According to LDA, cubic Si7C (space group No. 215) has a cell volume of 135.3 Å³, a number of atoms in the cell of 8 and a volume per atom of 16.91 Å³.
At the MS2 level, rocksalt rubidium iodide shows a cell volume of 401.4 Å³ and a number of formula units Z of 4.
According to MACE-MPA-0 (machine-learned potential), Cr4FeRu3N2 (space group I4/mmm) has a cell volume (20 atoms) of 218.8 Å³.
According to r2SCAN+rVV10, orthorhombic SiTe (silicon monotelluride) (space group No. 36) has a cell volume (Z = 4) of 229.8 Å³ and a volume per atom of 28.72 Å³.
At the r²SCAN level, tetragonal potassium cadmium zirconium oxide K2CdZrO4 (space group No. 82) shows a cell volume (Z = 2) of 297.4 Å³ and a volume per atom of 18.59 Å³.
At the r2SCAN+SOC level, orthorhombic tungsten vanadium carbide WVC2 (space group No. 25) shows a cell volume of 39.34 Å³ and a number of formula units Z of 1.
At the PBEsol level, hexagonal platinum zinc germanide PtZn2Ge (space group No. 194) shows a cell volume (Z = 2) of 125.7 Å³.
At the HSE06 level, cubic Li6NBr3 (space group No. 225) shows a cell volume (Z = 4) of 717.6 Å³.
According to PET-OMAD-S (machine-learned potential), hexagonal IrPd intermetallic (space group No. 187) has a cell volume (Z = 1) of 28.56 Å³.
According to r²SCAN, La2LuYTi4O10S4 (space group Amm2) has a cell volume of 678.9 Å³ and a number of formula units Z of 2.
According to r2SCAN+rVV10, hexagonal calcium molybdenum telluride CaMo6Te6 (space group No. 174) has a cell volume of 329.4 Å³, a number of atoms in the cell of 13 and a volume per atom of 25.34 Å³.
According to SevenNet-l3i5 (machine-learned potential), hexagonal ZnS (zinc(II) sulfide) (space group No. 186) has a cell volume of 809.7 Å³ and a number of atoms in the cell of 40.